DFT results

Calculations on ZnTe (zinc telluride) (+0.5% (001) biaxial strain) with PET-OMAD-S (machine-learned potential) yield a total energy per atom referenced to zero strain of 0.265 meV atom⁻¹ and an average of the two in-plane principal stresses (tension taken as positive) of 0.307 GPa.

With r²SCAN+rVV10, we obtain for the thallium zinc fluoride Tl₂ZnF₈ (space group C2/m) a volumetric mass density of 7.28 g/cm^3, a formation energy ΔE_cp relative to the most competing phases of 26 meV atom⁻¹ and a cohesive energy (E_coh) of 3.41 eV per atom.

Calculations on intermetallic Ti₂W₂NiCu₃ (space group I4mm) with MACE-MPA-0 (machine-learned potential) yield a min. optical phonon freq. at Γ (imag. as negative) of -25.69 cm⁻¹.

Calculations on KAgC2 (space group P4/mmm) with r²SCAN+rVV10 yield a volumetric mass density of 3.05 g/cm^3, a formation energy ΔE_cp relative to the most competing phases of 386 meV atom⁻¹ and a cohesive energy (E_coh) of 4.52 eV per atom.

With r²SCAN+rVV10, we obtain for BaAu2GeS4 (space group I222) a volumetric mass density of 6.17 g/cm^3, a formation energy ΔE_cp relative to the most competing phases of 16 meV atom⁻¹ and a cohesive energy (E_coh) of 4.14 eV per atom.

Calculations on Mg₂SCl₂ (space group R-3m) with optB86b-vdW yield an energy barrier for interlayer sliding of 0.99 meV/Å^2.

Calculations on intermetallic Sr₂In (space group I4/mmm) (without spin polarization) with r2SCAN yield a volumetric mass density of 3.92 g/cm^3 and a total density of states (TDOS) at E_F of 0.728 per eV per atom.

Calculations on TiHfSrBaO₆ (space group F-43m) with PBE yield a relative permittivity ε_r (electronic contribution, averaged over directions) of 5.343.